{"compound": "intermetallic Y3Au2", "space_group": "P4/mbm, no. 127", "method": "PBEsol + SOC", "phonon energy below which half of the resistivity at 77 K lies [meV]": 8.2}
{"compound": "Ti2BN", "space_group": "Cmcm, no. 63", "method": "r2SCAN", "phonon energy below which half of the resistivity at 77 K lies [meV]": 24}
{"compound": "Y8Rh5C12", "space_group": "C2/m", "method": "PBEsol", "phonon energy below which half of the resistivity at 77 K lies [meV]": 6.2}
{"compound": "dimolybdenum carbide", "space_group": "R-3m, no. 166", "method": "r2SCAN", "phonon energy below which half of the resistivity at 77 K lies [meV]": 21}
{"compound": "intermetallic ZrHg3", "space_group": "Pm-3m, no. 221", "method": "r2SCAN", "phonon energy below which half of the resistivity at 77 K lies [meV]": 7.1}
{"compound": "L21 SnCuRh2", "method": "r2SCAN", "phonon energy below which half of the resistivity at 77 K lies [meV]": 14}
{"compound": "cubic Laves phase Rh2Ca", "method": "r2SCAN", "phonon energy below which half of the resistivity at 77 K lies [meV]": 10}
{"compound": "ruthenium trioxide", "space_group": "P6_322, no. 182", "method": "r2SCAN", "phonon energy below which half of the resistivity at 77 K lies [meV]": 21}
{"compound": "Sc4Bi3Se", "space_group": "Cmmm", "method": "r2SCAN", "phonon energy below which half of the resistivity at 77 K lies [meV]": 16}
{"compound": "omega-zirconium", "method": "r2SCAN", "phonon energy below which half of the resistivity at 77 K lies [meV]": 14}
{"compound": "Pt3Te2", "space_group": "R32", "method": "r2SCAN", "phonon energy below which half of the resistivity at 77 K lies [meV]": 9.6}
{"compound": "intermetallic Sr3In5", "space_group": "Cmcm, no. 63", "method": "r2SCAN", "phonon energy below which half of the resistivity at 77 K lies [meV]": 10}
{"compound": "Ti4NiZn", "space_group": "P4/mmm", "method": "r2SCAN", "phonon energy below which half of the resistivity at 77 K lies [meV]": 13}
{"compound": "PdRhSe4 (palladium rhodium selenide)", "space_group": "P2/m, no. 10", "method": "r2SCAN", "phonon energy below which half of the resistivity at 77 K lies [meV]": 12}
{"compound": "intermetallic Tb4PtGa12", "space_group": "Im-3m, no. 229", "method": "r2SCAN", "phonon energy below which half of the resistivity at 77 K lies [meV]": 12}
{"compound": "TmNi4In", "space_group": "F-43m", "method": "r2SCAN", "phonon energy below which half of the resistivity at 77 K lies [meV]": 15}
{"compound": "intermetallic ZrPtAl", "space_group": "P-62c, no. 190", "method": "r2SCAN", "phonon energy below which half of the resistivity at 77 K lies [meV]": 11}
{"compound": "HfZr3N (hafnium zirconium nitride)", "space_group": "Pm-3m, no. 221", "method": "r2SCAN", "phonon energy below which half of the resistivity at 77 K lies [meV]": 14}
{"compound": "B11 AuTi", "method": "r2SCAN", "phonon energy below which half of the resistivity at 77 K lies [meV]": 10}
{"compound": "Ge5Te6", "space_group": "R-3m", "method": "PBEsol + SOC", "phonon energy below which half of the resistivity at 77 K lies [meV]": 8.4}
{"compound": "La3SnTe2 (lanthanum tin telluride)", "space_group": "Immm, no. 71", "method": "PBEsol + SOC", "phonon energy below which half of the resistivity at 77 K lies [meV]": 13}
{"compound": "Rh3Te8 (rhodium telluride)", "space_group": "R-3, no. 148", "method": "r2SCAN", "phonon energy below which half of the resistivity at 77 K lies [meV]": 11}
{"compound": "3R-calcium disilicide", "method": "r2SCAN", "phonon energy below which half of the resistivity at 77 K lies [meV]": 22}
{"compound": "froodite (Bi2Pd)", "method": "r2SCAN", "phonon energy below which half of the resistivity at 77 K lies [meV]": 7.1}
{"compound": "intermetallic Ca2Rh2Al", "space_group": "Immm, no. 71", "method": "r2SCAN", "phonon energy below which half of the resistivity at 77 K lies [meV]": 10}